Computed values

monoclinic CrI₆Sb in #5 was studied in r²SCAN+U+rVV10, where its ΔEf equals -0.45 eV per atom.

Cu2(PO4)(OH) in P21/c was studied in r²SCAN+U, where its EFG tensor eigenvalue Vzz for H equals 3.92 ×10²¹ V/m², its EFG asymmetry (H) equals 0.03, its H NQCC (absolute value) equals 0.271 MHz, its position of the highest-frequency peak in the hydrogen NQR spectrum equals 0.205 MHz, its EFG tensor eigenvalue Vzz for P equals 2.36 ×10²¹ V/m² and its EFG asymmetry (P) equals 0.74.

orthorhombic BaCuFO₄P in #19 (600 K) was studied in r2SCAN, where its cubic force at classical thermal amplitudes (% of harmonic) equals 20, its four-phonon percentage of the total scattering rate of heat-carrying phonons equals 18 and its 100 × κC/(κP + κC) equals 43.

Within rVV10, AuGaSSe in R3m is found to have a mean atomic volume of 24.8 A^3/atom.

hexagonal F₆Fr₂Gd in #189 was studied in r2SCAN, where its ε1 at 633 nm equals 1.9 and its imaginary dielectric function ε2(633 nm) equals 0.11.

rhombohedral InRh₄Zn₃ in #166 was studied in r2SCAN, where its position of the reflectivity dip equals 650 nm and its reflectivity at the dip wavelength equals 49 %.

monoclinic BiGeSr₄ in #15 was studied in r2SCAN, where its plasma energy ħω_p equals 1.80 eV, its Fermi velocity vF (rms) equals 4.66 ×10⁵ m/s, its resistivity–mean free path product (ρλ) equals 81.0 ×10⁻¹⁶ Ω m², its minimum plasma frequency equals 0.39 eV, its maximum plasma frequency equals 3.05 eV and its ρλ product along the best axis equals 30.0 ×10⁻¹⁶ Ω m².

Nb_Ti in monoclinic In₂O₇Ti₂ in #12 was studied in r²SCAN with HSE06 band edges (remark: further charges may be stable), where its 0–0 transition energy for hole capture starting from charge state 0 equals 3.99 eV, its structural relaxation energy after a defect of charge 0 captures a hole equals 0.69 eV, its mean phonon energy Eph for capture of a hole by the 0 charge state equals 90 meV, its lower bound on the Huang–Rhys factor S for hole capture in charge state 0 equals 7.6, its classical hole capture barrier from the configuration coordinate diagram (initial charge 0) equals 3.97 eV and its Eem (radiative h⁺ capture, initial charge 0) equals 3.31 eV.

monoclinic Cu₂S₃SeSiZn in #8 was studied in r²SCAN shifted to the HSE06 gap, where its calculated optical absorption onset relative to Eg equals 0.10 eV, its direct absorption onset at α = 10 μm⁻¹ equals 3.41 eV, its direct absorption coefficient at 589 nm equals 0.00 per μm and its ideal PCE at 0.5 μm absorber thickness (direct transitions only) equals 13.5 %.

orthorhombic BaGa₂SSeTe₂ in #40 was studied in PBEsol+D3(BJ) (remark: doubtful: it includes the strain energy of another functional's geometry), where its ΔEf equals -0.90 eV per atom.

orthorhombic Al₇Fe₅Sc in #44 was studied in r2SCAN (remark: metallic, and in good metals electrons carry most of the heat), where its bulk-to-shear modulus ratio equals 1.46, its longitudinal wave speed cL equals 7.25 km/s, its speed of sound (transverse waves) equals 4.33 km/s, its Debye-averaged speed of sound equals 4.79 km/s, its Debye temperature (ΘD) equals 591 K and its amorphous limit of the lattice thermal conductivity equals 1.5 W m-1 K-1.

Within r2SCAN, orthorhombic B₂LaRh₂ in #70 is found to have a stiffness coefficient c11 of 206 GPa, a stiffness coefficient c12 of 135 GPa, a stiffness coefficient c13 of 162 GPa, a stiffness coefficient c22 of 290 GPa, a stiffness coefficient c23 of 108 GPa and a stiffness coefficient c33 of 240 GPa.

Within r2SCAN, the (010) face of monoclinic HfMoSb₄ in #8 is found to have a work function φ of 4.46 eV.

Within r2SCAN, cubic Ca₃Ge₃In₂O₁₂ in #230 is found to have a bulk-to-shear modulus ratio of 2.09, a longitudinal wave speed cL of 6.50 km/s, a speed of sound (transverse waves) of 3.51 km/s, a Debye-averaged speed of sound of 3.92 km/s, a Debye temperature (ΘD) of 503 K and an amorphous limit of the lattice thermal conductivity of 1.4 W m-1 K-1.

trigonal Al₅As₄InSb₂ in #156 was studied in revTPSS, where its effective mass of electrons equals 0.09 mₑ.

rhombohedral BaO₃Sn in #166 was studied in r2SCAN, where its energy separation between the two highest valence bands equals 0.01 eV.

Within r²SCAN+rVV10, triclinic C₁₆H₁₄N₆O in #2 is found to have a hull distance of 283 meV atom⁻¹, an E_coh of 5.05 eV per atom and a crystal density of 1.43 g/cm3.

Within r²SCAN+rVV10 with HSE06 band edges, O on Sb's site in GaAl4Sb5 in Imm2 (site 4d at 0 0.1 0.75) (remark: further charges may be stable) is found to have a spectral width of the emission at T = 300 K (e⁻ capture, initial q = +1) of 0.31 eV.

orthorhombic In₃Sr₃Zn₂ in #63 was studied in r2SCAN, where its ρλ along the worst axis equals 36.5 ×10⁻¹⁶ Ω m².

Within r2SCAN, hexagonal CuScSi in #189 is found to have a Sc 3d contribution to N(EF) in states per eV per Sc atom of 0.31, a Cu 3d contribution to N(EF) in states per eV per Cu atom of 0.043 and a Si 3p contribution to N(EF) in states per eV per Si atom of 0.093.

a film of rhombohedral Ga₂O₃(01-12) on hexagonal Ru(10-11) was studied in r²SCAN+rVV10 (remark: this method missed its lab check), where its cross-plane DC dielectric constant of the film equals 13.7.

Within r²SCAN+rVV10, Ba2SiS4 in P21/c is found to have a mh* (∥ b) of 1.6 mₑ and an a-axis hole effective mass of 1.6 mₑ.

hexagonal Au₃InMg₅ in #193 was studied in r2SCAN, where its plasma energy ħω_p equals 5.63 eV, its Fermi velocity vF (rms) equals 9.30 ×10⁵ m/s, its resistivity–mean free path product (ρλ) equals 15.5 ×10⁻¹⁶ Ω m², its minimum plasma frequency equals 5.44 eV, its maximum plasma frequency equals 5.73 eV and its ρλ product along the best axis equals 15.2 ×10⁻¹⁶ Ω m².

rhombohedral Al₄CoCuNi₂ in #166 was studied in r2SCAN, where its electronic DOS at the Fermi energy equals 0.24 per eV per atom.

As substituting for Si in Sn3Ge8Si in P3m1 (1 in 4) was studied in LDA, where its substitution energy equals 0.14 eV.

YSeF in P-6m2 was studied in r2SCAN, where its stiffness coefficient c11 equals 187 GPa, its stiffness coefficient c12 equals 100 GPa, its stiffness coefficient c13 equals 41.6 GPa, its stiffness coefficient c33 equals 169 GPa and its stiffness coefficient c44 equals 45.4 GPa.

monoclinic La₂Rh₂Sn in #15 was studied in r2SCAN, where its electronic DOS at the Fermi energy equals 0.68 per eV per atom.

Within HSE06, Hf2N2Te in P63/mmc is found to have a net magnetization of 0.00 μB per atom.

Within RPBE, orthorhombic BeSiN2 in Pna21 is found to have a bulk modulus B of 212 GPa.

Na2Mn2S3 in C2/c was studied in r2SCAN, where its Curie–Weiss θ equals -1070 K.

Al on Be's site in ZnBeSe2 in I-42d (in the growth that favours it most) was studied in r²SCAN with HSE06 band edges, where its energy of defect formation with the Fermi level at the gap centre equals 0.28 eV.

Within r2SCAN, orthorhombic BaMgO₂ in #62 is found to have a shear modulus G of 47 GPa and a Young modulus of 116 GPa.